crystal, symmetry, theory, result
BaI2·2H2O, C2/c, r²SCAN+SOC, magnitude of the valence-band spin splitting 0.00 meV; linear-in-k valence-band spin-splitting parameter 0.00 eV Å; magnitude of the conduction-band spin splitting 0.00 meV; SOC-induced spin-splitting parameter α (conduction band) 0.00 eV Å
Rb3InI4 (rubidium indium iodide), "Cmmm, no. 65", r²SCAN+SOC, magnitude of the valence-band spin splitting 0.00 meV; linear-in-k valence-band spin-splitting parameter 0.00 eV Å; magnitude of the conduction-band spin splitting 0.00 meV; SOC-induced spin-splitting parameter α (conduction band) 0.00 eV Å
Li4CuH5 (lithium copper hydride), "R-3m, no. 166", r²SCAN+SOC, magnitude of the valence-band spin splitting 0.00 meV; linear-in-k valence-band spin-splitting parameter 0.00 eV Å; magnitude of the conduction-band spin splitting 0.00 meV; SOC-induced spin-splitting parameter α (conduction band) 0.00 eV Å
NaY(NH2)4, "Cc, no. 9", r²SCAN+SOC, magnitude of the valence-band spin splitting 1 meV; magnitude of the conduction-band spin splitting 0.00 meV
KHg2InSe4 (potassium mercury indium selenide), "I222, no. 23", r²SCAN+SOC, magnitude of the valence-band spin splitting 43 meV; linear-in-k valence-band spin-splitting parameter 0.35 eV Å; magnitude of the conduction-band spin splitting 0.00 meV; SOC-induced spin-splitting parameter α (conduction band) 0.10 eV Å
La2S3 (lanthanum sulfide), "Pnma, no. 62", r²SCAN+SOC, magnitude of the valence-band spin splitting 0.00 meV; linear-in-k valence-band spin-splitting parameter 0.00 eV Å; magnitude of the conduction-band spin splitting 0.00 meV; SOC-induced spin-splitting parameter α (conduction band) 0.00 eV Å
K2Hg3Te2, C2/m, r²SCAN+SOC, magnitude of the valence-band spin splitting 0.00 meV; linear-in-k valence-band spin-splitting parameter 0.00 eV Å; magnitude of the conduction-band spin splitting 0.00 meV; SOC-induced spin-splitting parameter α (conduction band) 0.00 eV Å
Fr2NaLaCl6 (francium sodium lanthanum chloride), "Fm-3m, no. 225", r²SCAN+SOC, magnitude of the valence-band spin splitting 0.00 meV; linear-in-k valence-band spin-splitting parameter 0.00 eV Å; magnitude of the conduction-band spin splitting 0.00 meV; SOC-induced spin-splitting parameter α (conduction band) 0.00 eV Å
Cs2Pd3(P2O7)2, Cmc21, r²SCAN+SOC, magnitude of the valence-band spin splitting 7 meV; linear-in-k valence-band spin-splitting parameter 0.05 eV Å; magnitude of the conduction-band spin splitting 5 meV
NaAgHfCl6 (sodium silver hafnium chloride), "P-31c, no. 163", r²SCAN+SOC, magnitude of the valence-band spin splitting 0.00 meV; linear-in-k valence-band spin-splitting parameter 0.00 eV Å; magnitude of the conduction-band spin splitting 0.00 meV; SOC-induced spin-splitting parameter α (conduction band) 0.00 eV Å
ordered PtTe0.5Se1.5, "C2/m, no. 12", r²SCAN+SOC, magnitude of the valence-band spin splitting 0.00 meV; linear-in-k valence-band spin-splitting parameter 0.00 eV Å; magnitude of the conduction-band spin splitting 0.00 meV; SOC-induced spin-splitting parameter α (conduction band) 0.00 eV Å
trirutile-type Li2GeF6, -, r²SCAN+SOC, magnitude of the valence-band spin splitting 0.00 meV; linear-in-k valence-band spin-splitting parameter 0.00 eV Å; magnitude of the conduction-band spin splitting 0.00 meV; SOC-induced spin-splitting parameter α (conduction band) 0.00 eV Å
KCaCdBr5 (potassium calcium cadmium bromide), "C2/c, no. 15", r²SCAN+SOC, magnitude of the valence-band spin splitting 0.00 meV; linear-in-k valence-band spin-splitting parameter 0.00 eV Å; magnitude of the conduction-band spin splitting 0.00 meV; SOC-induced spin-splitting parameter α (conduction band) 0.00 eV Å
LiCl·2H2O, P21/c, r²SCAN+SOC, magnitude of the valence-band spin splitting 0.00 meV; linear-in-k valence-band spin-splitting parameter 0.00 eV Å; magnitude of the conduction-band spin splitting 0.00 meV; SOC-induced spin-splitting parameter α (conduction band) 0.00 eV Å
GeTeSe, "P1, no. 1", r²SCAN+SOC, magnitude of the valence-band spin splitting 190 meV; magnitude of the conduction-band spin splitting 88 meV
Cd2VO3(PO4), "Cm, no. 8", r²SCAN+SOC, magnitude of the valence-band spin splitting 0.00 meV; magnitude of the conduction-band spin splitting 1 meV
SrCaGe (strontium calcium germanide), "Pnma, no. 62", r²SCAN+SOC, magnitude of the valence-band spin splitting 0.00 meV; linear-in-k valence-band spin-splitting parameter 0.00 eV Å; magnitude of the conduction-band spin splitting 0.00 meV; SOC-induced spin-splitting parameter α (conduction band) 0.00 eV Å
K8Sb2Po, "Immm, no. 71", r²SCAN+SOC, magnitude of the valence-band spin splitting 0.00 meV; linear-in-k valence-band spin-splitting parameter 0.00 eV Å; magnitude of the conduction-band spin splitting 0.00 meV; SOC-induced spin-splitting parameter α (conduction band) 0.00 eV Å
C10H4Br2N4S4, P21/c, r²SCAN+SOC, magnitude of the valence-band spin splitting 0.00 meV; linear-in-k valence-band spin-splitting parameter 0.00 eV Å; magnitude of the conduction-band spin splitting 0.00 meV; SOC-induced spin-splitting parameter α (conduction band) 0.00 eV Å
C6H15F4NS, P-1, r²SCAN+SOC, magnitude of the valence-band spin splitting 0.00 meV; linear-in-k valence-band spin-splitting parameter 0.00 eV Å; magnitude of the conduction-band spin splitting 0.00 meV; SOC-induced spin-splitting parameter α (conduction band) 0.00 eV Å
TlIn2GaCl4 (thallium indium gallium chloride), "P2/m, no. 10", r²SCAN+SOC, magnitude of the valence-band spin splitting 0.00 meV; linear-in-k valence-band spin-splitting parameter 0.00 eV Å; magnitude of the conduction-band spin splitting 0.00 meV; SOC-induced spin-splitting parameter α (conduction band) 0.00 eV Å
CoGa2IO8, "Cmmm, no. 65", r²SCAN+SOC, magnitude of the valence-band spin splitting 0.00 meV; linear-in-k valence-band spin-splitting parameter 0.00 eV Å; magnitude of the conduction-band spin splitting 0.00 meV; SOC-induced spin-splitting parameter α (conduction band) 0.00 eV Å
C6H2O2Br4, "P21/c, no. 14", r²SCAN+SOC, magnitude of the valence-band spin splitting 0.00 meV; linear-in-k valence-band spin-splitting parameter 0.00 eV Å; magnitude of the conduction-band spin splitting 0.00 meV; SOC-induced spin-splitting parameter α (conduction band) 0.00 eV Å
PbBi2Te2Se2, "R-3m, no. 166", r²SCAN+SOC, magnitude of the valence-band spin splitting 0.00 meV; linear-in-k valence-band spin-splitting parameter 0.00 eV Å; magnitude of the conduction-band spin splitting 0.00 meV; SOC-induced spin-splitting parameter α (conduction band) 0.00 eV Å